1. Ti2N2O (No. 36): DFT-PBE volume of the conventional unit cell (Z = 4) 334.0 Å³, volume per atom 16.70 Å³
2. Ag3Cu5Pd (No. 44): DFT (r2SCAN) unit-cell volume 250.0 Å³, number of formula units Z 2